Computed values

AuRbS (space group Cmcm, no. 63) (carriers: holes) was studied in PBEsol, with HSE06's band energies, where its hole mobility μ$_h$ along the most favorable axis, calculated with full matrix elements equals 11 cm²/Vs, its p-type weighted mobility μ$_p$(m$_d$*/m$_0$)^(3/2) equals 10 cm²/Vs, its momentum relaxation time τ$_m$ for holes equals 4 fs, its abs(S) at n$_h$ = 10¹⁸ cm⁻³ (same model) equals 530 μV K⁻¹, its ρ$_{acoustic}$/ρ$_{total}$ for holes, to the nearest 5% equals 0.00 % and its hole DOS effective mass from the HSE06 band structure equals 1.34 m₀.